First-principles data

Q: What does HSE06, on the structure from r2SCAN, of the electrons alone, at long wavelengths give for Na₄Eu(CN₂)₃ (No. 229)?
A: The HSE06 refractive index is 1.838 and the optical birefringence from the HSE06 hybrid functional is 0.000.

Q: What does r2SCAN give for Ca₄TeO₃ (No. 221)?
A: The hole effective mass m_h* harmonically averaged over directions is 0.532 m₀.

Q: What does r2SCAN give for Ca₂ZnN (calcium zinc nitride) (No. 63)?
A: The Fermi-level density of states is 0.35 per eV per atom.

Task: estimate the HSE06 result for the (0 1 0) SrCo₂(PO₄)₂ surface (No. 2) (outermost layer O, subsurface Co, from the bulk band edges).
Answer: CBM depth below vacuum 2.22 eV